{"compound": "La₄Zn₂S", "space_group": "C2/m", "method": "r2SCAN", "largest spin moment within a sphere [μB]": 0.16}